compound, space group, theory, remark, result
Ca₂Pt₇AlAs₃, "I4̄m2, no. 119", r²SCAN, -, energy above hull 24 meV/atom; cohesive energy 5.17 eV/atom; states at Fermi level 0.31 per eV per atom; unenhanced Sommerfeld coefficient 9.6 mJ/(mol K²); density 12.1 g/cm³; formation energy with spin-orbit coupling -0.824 eV/atom
PuNiP, "P6₃/mmc, no. 194", r²SCAN, -, energy above hull 0.0 meV/atom; cohesive energy 4.89 eV/atom; states at Fermi level 0.54 per eV per atom; unenhanced Sommerfeld coefficient 3.84 mJ/(mol K²); density 10.65 g/cm³; formation energy with spin-orbit coupling -1.129 eV/atom
CaZnAl₃, "I4̄m2, no. 119", r²SCAN, -, energy above hull 60 meV/atom; cohesive energy 3.12 eV/atom; states at Fermi level 0.19 per eV per atom; unenhanced Sommerfeld coefficient 2.25 mJ/(mol K²); density 3.07 g/cm³
amorphous Ta₄Si, -, r²SCAN, a learned potential made the glass, vibrational entropy at 300 K 4.29 k_B per atom; zero-point energy 31.1 meV/atom
YMgAgAu, "F4̄3m, no. 216", r²SCAN, -, energy above hull 19 meV/atom; cohesive energy 3.60 eV/atom; states at Fermi level 0.54 per eV per atom; unenhanced Sommerfeld coefficient 5.12 mJ/(mol K²); density 8.38 g/cm³; formation energy with spin-orbit coupling -0.578 eV/atom
WMoRuPt, "Pmmm, no. 47", r²SCAN, -, energy above hull 35 meV/atom; cohesive energy 6.57 eV/atom; states at Fermi level 0.55 per eV per atom; unenhanced Sommerfeld coefficient 5.20 mJ/(mol K²); density 16.08 g/cm³; formation energy with spin-orbit coupling -0.171 eV/atom
Bi₃TeO₇, "C222₁, no. 20", r²SCAN, -, energy above hull 136 meV/atom; cohesive energy 3.78 eV/atom; states at Fermi level 0.14 per eV per atom; unenhanced Sommerfeld coefficient 3.6 mJ/(mol K²); density 8.54 g/cm³; formation energy with spin-orbit coupling -1.009 eV/atom
CaB₂TeO₆, "P2₁/c, no. 14", "PET-MAD, harmonic, on a structure that the potential relaxed and DFT didn't", -, ratio of the lowest phonon gap's upper edge to its lower (1 if there is no gap) by a learned potential 1.02; zero-point energy by a learned potential 94.3 meV per atom; vibrational entropy at 298 K by a learned potential 162 J/(mol K)
SrPtIn2, Cmcm, r²SCAN, -, energy above hull 0.0 meV/atom; cohesive energy 3.87 eV/atom; states at Fermi level 0.41 per eV per atom; unenhanced Sommerfeld coefficient 3.88 mJ/(mol K²); density 8.66 g/cm³; formation energy with spin-orbit coupling -0.787 eV/atom
TiCuAuGa, F-43m, r²SCAN, -, energy above hull 107 meV/atom; cohesive energy 3.99 eV/atom; states at Fermi level 0.46 per eV per atom; unenhanced Sommerfeld coefficient 4.32 mJ/(mol K²); density 10.45 g/cm³; formation energy with spin-orbit coupling -0.294 eV/atom
Ta3Au, P4/mmm, r²SCAN, -, energy above hull 71 meV/atom; cohesive energy 6.87 eV/atom; states at Fermi level 0.83 per eV per atom; unenhanced Sommerfeld coefficient 7.84 mJ/(mol K²); density 17.31 g/cm³; formation energy with spin-orbit coupling -0.066 eV/atom
TaW5Mo2, Pbam, r²SCAN, -, energy above hull 6 meV/atom; cohesive energy 7.45 eV/atom; states at Fermi level 0.39 per eV per atom; unenhanced Sommerfeld coefficient 7.36 mJ/(mol K²); density 16.71 g/cm³; formation energy with spin-orbit coupling -0.065 eV/atom